K5CuAs2 [P63/mmc] was studied in r2SCAN+rVV10 shifted to the HSE06 gap, where its long-wavelength refractive index equals 2.41, its electronic dielectric constant equals 5.81, its index of refraction at 589 nm equals 3.13, its optical anisotropy Δn in the long-wavelength limit equals 0.481, its birefringence at 589 nm equals 1.164 and its lowest photon energy with direct absorption coefficient α_dir ≥ 1 μm⁻¹ equals 1.65 eV.

orthorhombic NaAs4O6Br [Pnma, orthorhombic] was studied in r2SCAN+rVV10 shifted to the HSE06 gap, where its long-wavelength refractive index equals 1.99, its electronic dielectric constant equals 3.94, its index of refraction at 589 nm equals 2.04, its optical anisotropy Δn in the long-wavelength limit equals 0.154, its birefringence at 589 nm equals 0.176 and its νd equals 25.

rhombohedral LiPuS2 [R-3m, rhombohedral] was studied in r2SCAN shifted to the HSE06 gap, where its long-wavelength refractive index equals 2.49, its electronic dielectric constant equals 6.22, its index of refraction at 589 nm equals 3.01, its optical anisotropy Δn in the long-wavelength limit equals 0.354, its birefringence at 589 nm equals 0.799 and its lowest photon energy with direct absorption coefficient α_dir ≥ 1 μm⁻¹ equals 2.13 eV.

monoclinic NaAg2SeCl8 [P2/m, monoclinic] was studied in r2SCAN+rVV10 shifted to the HSE06 gap, where its long-wavelength refractive index equals 3.47, its electronic dielectric constant equals 12.0, its index of refraction at 589 nm equals 2.14, its optical anisotropy Δn in the long-wavelength limit equals 2.287, its birefringence at 589 nm equals 0.648 and its lowest photon energy with direct absorption coefficient α_dir ≥ 1 μm⁻¹ equals 0.49 eV.

Within r2SCAN shifted to the HSE06 gap, rhombohedral Mg3Sn(CO3)4 [R32, rhombohedral] is found to have a long-wavelength refractive index of 1.77, an electronic dielectric constant of 3.14, an index of refraction at 589 nm of 1.80, an optical anisotropy Δn in the long-wavelength limit of 0.199, a birefringence at 589 nm of 0.215 and a νd of 35.

rhombohedral CsRb2Cu3As2 [R-3m, rhombohedral] was studied in r2SCAN+rVV10 shifted to the HSE06 gap, where its long-wavelength refractive index equals 2.60, its electronic dielectric constant equals 6.75, its index of refraction at 589 nm equals 3.21, its optical anisotropy Δn in the long-wavelength limit equals 0.106, its birefringence at 589 nm equals 0.414 and its lowest photon energy with direct absorption coefficient α_dir ≥ 1 μm⁻¹ equals 2.06 eV.

Within r2SCAN+rVV10 shifted to the HSE06 gap, monoclinic C6H6NNaO3S [P2_1/c, monoclinic] is found to have a long-wavelength refractive index of 1.72, an electronic dielectric constant of 2.94, an index of refraction at 589 nm of 1.76, an optical anisotropy Δn in the long-wavelength limit of 0.140, a birefringence at 589 nm of 0.160 and a νd of 23.

Within r2SCAN shifted to the HSE06 gap, rhombohedral LiSc2Cl6 [R3, rhombohedral] is found to have a long-wavelength refractive index of 1.98, an electronic dielectric constant of 3.91, an index of refraction at 589 nm of 2.37, an optical anisotropy Δn in the long-wavelength limit of 0.422, a birefringence at 589 nm of 1.244 and a lowest photon energy with direct absorption coefficient α_dir ≥ 1 μm⁻¹ of 1.78 eV.

Within r2SCAN shifted to the HSE06 gap, orthorhombic SmOF [Pnma, orthorhombic] is found to have a long-wavelength refractive index of 1.85, an electronic dielectric constant of 3.43, an index of refraction at 589 nm of 1.87, an optical anisotropy Δn in the long-wavelength limit of 0.007, a birefringence at 589 nm of 0.007 and a νd of 57. Measurements on SmOF (phase not stated) find a refractive index of 1.82 (at 589 nm).

Within r2SCAN+U shifted to the HSE06 gap, monoclinic Cs6Cr2O7 [P2_1/c, monoclinic] is found to have a long-wavelength refractive index of 1.80, an electronic dielectric constant of 3.24, an index of refraction at 589 nm of 1.84, an optical anisotropy Δn in the long-wavelength limit of 0.025, a birefringence at 589 nm of 0.027 and a νd of 25.

Within r2SCAN+U shifted to the HSE06 gap, LiCoAlF6 [P42nm] is found to have a long-wavelength refractive index of 1.44, an electronic dielectric constant of 2.08, an index of refraction at 589 nm of 1.45, an optical anisotropy Δn in the long-wavelength limit of 0.018, a birefringence at 589 nm of 0.018 and a νd of 100.

gadolinium aluminum garnet (Gd3Al5O12) was studied in r2SCAN shifted to the HSE06 gap, where its long-wavelength refractive index equals 1.83, its electronic dielectric constant equals 3.36, its index of refraction at 589 nm equals 1.85, its νd equals 60, its lowest photon energy with direct absorption coefficient α_dir ≥ 1 μm⁻¹ equals 6.26 eV and its calculated offset of the absorption onset above the band gap equals 0.27 eV.

monoclinic ordered Sn0.5Ge0.5S2 [C2/m, monoclinic] was studied in r2SCAN+rVV10 shifted to the HSE06 gap, where its long-wavelength refractive index equals 2.74, its electronic dielectric constant equals 7.51, its index of refraction at 589 nm equals 3.02, its optical anisotropy Δn in the long-wavelength limit equals 0.169, its birefringence at 589 nm equals 0.133 and its lowest photon energy with direct absorption coefficient α_dir ≥ 1 μm⁻¹ equals 2.24 eV.

orthorhombic KSrVO4 [Pnma, orthorhombic] was studied in r2SCAN shifted to the HSE06 gap, where its long-wavelength refractive index equals 1.84, its electronic dielectric constant equals 3.40, its index of refraction at 589 nm equals 1.88, its optical anisotropy Δn in the long-wavelength limit equals 0.014, its birefringence at 589 nm equals 0.014 and its νd equals 33.

Within r2SCAN+U shifted to the HSE06 gap, rhombohedral Sr3Fe2O8 [R-3m, rhombohedral] is found to have a long-wavelength refractive index of 2.30, an electronic dielectric constant of 5.27, an index of refraction at 589 nm of 1.64, an optical anisotropy Δn in the long-wavelength limit of 0.319, a birefringence at 589 nm of 1.086 and a lowest photon energy with direct absorption coefficient α_dir ≥ 1 μm⁻¹ of 1.81 eV.

Within r2SCAN shifted to the HSE06 gap, triclinic La4Ti3O12 [P-1, triclinic] is found to have a long-wavelength refractive index of 2.21, an electronic dielectric constant of 4.89, an index of refraction at 589 nm of 2.28, an optical anisotropy Δn in the long-wavelength limit of 0.079, a birefringence at 589 nm of 0.084 and a νd of 24.